DFT results

crystal	symmetry	case	theory	remark	result
Sr2IrSi2	C2/m, monoclinic	-	r²SCAN	-	unscreened Drude ħω_p 2.73 eV; smallest eigenvalue of the unscreened plasma frequency tensor 1.85 eV; lowest volume plasmon energy Ep 13.62 eV; solar absorptance αs (opaque) 55 %; visible light transmission (VLT) through a 10 nm film 34 %; width of the hyperbolic frequency range 0.00 eV
V3P	I-4, tetragonal	-	r²SCAN	-	real relative permittivity (n² − k²) at 633 nm 1.3; imaginary part of the dielectric function at 633 nm 31
Cs3KZn2Br8	P-3m1, trigonal	-	r2SCAN+rVV10	-	formation enthalpy -1.62 eV atom⁻¹
Sb2TeS2	R3m, rhombohedral	holes	r2SCAN + SOC	The undoped crystal's own electrons and holes change the coefficient by 10 μV/K or more up to 10¹⁸ per cm³ at 600 K and up to 10¹⁹ at 900 K, and the second set's often at heavier doping and lower temperature too. Those values hang on the gap, and on giving electrons and holes the same relaxation time. r2SCAN usually makes a gap too narrow. HSE06 gives these bands a gap of 0.70 eV	Seebeck coefficient S at T = 900 K and doping concentration 1e+18 cm⁻³ 107 uV/K; Seebeck coefficient S at T = 900 K and doping concentration 1e+19 cm⁻³ 346 uV/K; Seebeck coefficient S at T = 900 K and doping concentration 1e+20 cm⁻³ 329 uV/K; Seebeck coefficient S at T = 900 K and doping concentration 1e+21 cm⁻³ 155 uV/K
Au4In2SnBi3Sb2	I-42m	-	GGA-PBEsol	-	computed electronic band gap 0.00 eV
AgBSe2	Cm, monoclinic	-	r2SCAN+rVV10	-	electric field gradient Vzz at Ag 15.1 ×10²¹ V/m²; Ag-site field-gradient asymmetry parameter 0.19; electric field gradient Vzz at B 2.16 ×10²¹ V/m²; B-site field-gradient asymmetry parameter 0.11; abs(CQ) for B 2.12 MHz; highest-frequency B NQR line 1.06 MHz
BaCuAgSn2	I-4m2	-	r²SCAN	-	R(450 nm) 50 %; R(550 nm) 45 %; R(633 nm) 45 %; R(650 nm) 46 %
Ti2Mn2C3	C2/m, monoclinic	-	r2SCAN + SOC	-	magnetocrystalline anisotropy energy per unit volume 0.43 MJ/m³; magnetocrystalline anisotropy energy 0.099 meV per magnetic atom
La15Mg4Al	P4/mmm, tetragonal	-	r²SCAN	-	density of states at the Fermi level 1.16 per eV per atom
Al5NAs3Sb	P1	Si substituting for Sb, 1 in 4	GGA-PBEsol	doubtful	net spin magnetisation per cell 0.333 Bohr magnetons; largest on-site spin moment 0.046 Bohr magnetons
Zr6Co2N	P21/c	-	r²SCAN	-	shear modulus G 53 GPa; E-modulus 139 GPa
Tl2ZrBr6	R-3	-	G0W0@r2SCAN	-	one-shot GW band gap 4.51 eV